Calculated properties

1T-palladium diselenide; BEEF-vdW; cell volume 63.85 Å³; number of atoms in the cell 3
CuNb4Te2Se6 (P63mc); r2SCAN; unit cell volume (Z = 2) 622.4 Å³
K2CuGa3Se6 (C2/c); r²SCAN+rVV10; conventional cell volume 2475 Å³; number of atoms in the cell 96; volume per atom 25.78 Å³
Sr2ZrTiO6 (Pmm2); r2SCAN; conventional cell volume 132.7 Å³; number of formula units Z 1; volume per atom 13.27 Å³
Co4RhPd (F-43m); r2SCAN; cell volume V 293.0 Å³; number of atoms in the cell 24
potassium tetrachlorogallate (KGaCl4) (Pnna); r²SCAN+rVV10; unit-cell volume (24 atoms) 666.0 Å³
cristobalite-like germanium diselenide (I-42d); PBE; cell volume (Z = 4) 355.3 Å³; volume per atom 29.61 Å³
Ru2IrCuAl2 (P4/mmm); PBE; unit-cell volume (6 atoms) 80.59 Å³